Computed values

crystal & symmetry & system & theory & remark & result \\
\hline
sodium silver manganese iodide NaAgMnI$_{4}$ & I$\bar{4}$ & - & r2SCAN+U+rVV10 & - & electron band mass 0.30 m_e \\
HfTiCSe & P$\bar{6}$m2 & - & r2SCAN meta-GGA & - & imaginary part of the interband dielectric function at 3 eV 7.6; imaginary part of the interband dielectric function at 5 eV 13 \\
NbMnB2 & Pnma & - & r2SCAN meta-GGA & - & 44 component of the elastic stiffness tensor in Voigt notation 194 GPa; 55 component of the elastic stiffness tensor in Voigt notation 132 GPa; 66 component of the elastic stiffness tensor in Voigt notation 205 GPa \\
sodium copper selenide NaCuSe & P4/nmm & - & HSE06 + SOC & - & Seebeck coefficient along a at zero doping and T = 600 K -562 μV K⁻¹; Seebeck coefficient along a at zero doping and T = 900 K -354 μV K⁻¹; c-axis Seebeck coefficient α$_{c}$ (undoped, T = 600 K) -936 μV K⁻¹; c-axis Seebeck coefficient α$_{c}$ (undoped, T = 900 K) -658 μV K⁻¹ \\
Co-Rh compound Co$_{3}$Rh$_{5}$ & P$\bar{4}$m2 & - & r2SCAN meta-GGA & - & formation enthalpy 0.2 eV/atom \\
La-Pt-In compound LaPtIn$_{5}$ & P4/mmm & - & r2SCAN meta-GGA & - & G 34.7 GPa; modulus of elasticity 89.6 GPa; Poisson's ratio σ 0.29; D$_{calc}$ 8.74 g cm⁻³; bulk modulus −V(∂P/∂V) 71.0 GPa; A$_{U}$ 0.13 \\
Bi$_{8}$MnAl$_{7}$(BO$_{3}$)$_{16}$ & C2 & - & r2SCAN meta-GGA & - & G 20 GPa; modulus of elasticity 49 GPa \\
HgGa$_{4}$As$_{4}$S & R3m & p-type transport & r2SCAN + SOC & The undoped crystal's own electrons and holes change the coefficient by 10 μV/K or more up to 10¹⁸ per cm³ at 900 K, and the second set's often at heavier doping and lower temperature too. Those values hang on the gap, and on giving electrons and holes the same relaxation time. r2SCAN usually makes a gap too narrow. HSE06 gives these bands a gap of 1.01 eV & (PF/τ)_max (300 K) 5.2 ×10¹⁰ W/(m K² s) \\
BaSrMgAsP & Cmc2$_{1}$ & - & r2SCAN meta-GGA & - & r²SCAN energy gap without spin-orbit interaction 1.33 eV \\
WMo$_{3}$SSe$_{7}$ & P3m1 & at 1.5 GPa & GFN1-xTB (tight binding) & doubtful: it relaxed to a cell whose proportions differ from the given one's by over 8%; without LO-TO splitting & maximum zone-center phonon frequency (no LO-TO splitting) 366 1/cm \\
Mg3CdO4 & Pmn21 & Ca substituting for Mg (site 2 of 2), 1 in 12 & HSE06 hybrid DFT & - & computed largest energy gap near the Fermi level 3.654 eV; computed energy separation between the highest filled and lowest empty states 3.654 eV \\
Ba$_{2}$LaN$_{2}$Br & P$\bar{3}$m1 & - & r2SCAN+rVV10 & - & computed minimum direct energy gap 0.96 eV \\
Ce-Ni-Sn compound Ce$_{3}$Ni$_{2}$Sn$_{7}$ & Cmmm & - & r2SCAN meta-GGA & - & computed E$_{g}$ 0.0 eV \\
EuBi$_{3}$O$_{4}$Br$_{4}$ & P4mm & - & HSE06 hybrid DFT & - & computed minimum direct energy gap 1.54 eV \\
NaMgIn(SO4)3 & R3c & - & r2SCAN meta-GGA & - & zz component of the S electric-field-gradient tensor in its principal axis system -1.86 ×10²¹ V/m²; η$_{Q}$(S) 0.47; S quadrupolar coupling constant C$_{Q}$ (absolute value) 3.12 MHz; highest S NQR frequency 1.61 MHz \\
potassium scandium indium oxide K$_{2}$ScInO$_{4}$ & P2/m & - & r2SCAN meta-GGA & - & electron band mass 0.39 m_e \\
ScAlO3 & R-3 & - & r2SCAN meta-GGA & without LO-TO splitting & maximum zone-center phonon frequency (no LO-TO splitting) 709 1/cm \\
Al$_{2}$BN$_{2}$As & P3m1 & - & HSE06 hybrid DFT & - & D(E) averaged from about 0.4 eV below to about 0.4 eV above E$_{F}$ 0.079 states/eV per atom \\
cerium tin oxide CeSnO$_{4}$ & P4/mmm & -3% biaxial strain in the (001) plane & HISS & without LO-TO splitting & maximum zone-center phonon frequency (no LO-TO splitting) 694 1/cm \\
strontium gallium oxide Sr$_{2}$Ga$_{2}$O$_{5}$ & Pbca & interstitial Cd atom & r2SCAN, against HSE06's band edges & - & donor ionization energy 1.21 eV; depth of the defect's deepest level from the nearer band edge 1.21 eV \\
(110)-oriented Rb$_{2}$VF$_{2}$Cl$_{4}$ surface & C2/m & 22.4 Å film & LDA+U & - & net spin moment 0.1 μ_B/atom \\
Mg-Ir-Zn compound Mg$_{3}$IrZn$_{8}$ & R3m & - & r2SCAN meta-GGA & - & 11 component of the elastic stiffness tensor in Voigt notation 179 GPa; 12 component of the elastic stiffness tensor in Voigt notation 65.4 GPa; 13 component of the elastic stiffness tensor in Voigt notation 55.8 GPa; 33 component of the elastic stiffness tensor in Voigt notation 179 GPa; 44 component of the elastic stiffness tensor in Voigt notation 63.4 GPa; 14 component of the elastic stiffness tensor in Voigt notation -6.8 GPa \\
Sr-åkermanite (Sr2MgSi2O7) & P-421m & (201) surface & r2SCAN meta-GGA & - & surface energy γ 1.2 J m-2 \\
Sr-Zn-Sn compound Sr$_{3}$Zn$_{4}$Sn$_{2}$ & C2/m & - & r2SCAN meta-GGA & - & V/N 27 Å^3/atom \\
monoclinic C7H3BaNO4 & C2/c & - & r2SCAN+rVV10 & - & energy above the convex hull 190 meV/atom; cohesion energy 5.80 eV/atom; D$_{calc}$ 2.78 g cm⁻³ \\
Ca-Pt-Zn compound Ca$_{4}$PtZn & C2/c & - & r2SCAN meta-GGA & - & density of electronic states at ε$_{F}$ 0.64 per eV per atom \\
CdPbI4 & C2/m, #12 & atomically thin sheet, 1 layer & rVV10 & - & surface ionization potential 6.3 eV \\
Ti-Mn-Co compound Ti$_{2}$MnCo$_{9}$ & R3m & - & r2SCAN meta-GGA & - & average Bader volume of Ti 9.1 Å³; average Bader volume of Mn 10.6 Å³; average Bader volume of Co 12.4 Å³ \\
(100)-oriented SnONH surface & Pnma & - & r2SCAN+rVV10 & - & surface energy γ 1.4 J m-2 \\
Ta-W-Mo compound TaW$_{14}$Mo & Cmmm & - & r2SCAN meta-GGA & - & Drude plasma frequency 6.75 eV; root-mean-square Fermi velocity 8.94 ×10⁵ m/s; product of electrical resistivity ρ and carrier mean free path λ 10.3 ×10⁻¹⁶ Ω m²; ħω_p,min 6.70 eV; plasma frequency along the direction where it is highest 6.81 eV; ρλ along the most favorable axis 10.1 ×10⁻¹⁶ Ω m² \\
Mg-Ni-Ag compound Mg$_{6}$NiAg$_{5}$ & Immm & - & r2SCAN meta-GGA & - & reflectance dip wavelength 620 nm; dip reflectivity R$_{dip}$ 67 % \\
BaVO2(AsO4) & P21/c & electrons & HSE06 + SOC & The electrons are so heavy that they may hop rather than move in bands, which the calculation assumes & thermoelectric power at 900 K and a carrier density of 1e+18 cm⁻³ -784 μV K⁻¹; thermoelectric power at 900 K and a carrier density of 1e+19 cm⁻³ -586 μV K⁻¹; thermoelectric power at 900 K and a carrier density of 1e+20 cm⁻³ -387 μV K⁻¹; thermoelectric power at 900 K and a carrier density of 1e+21 cm⁻³ -182 μV K⁻¹ \\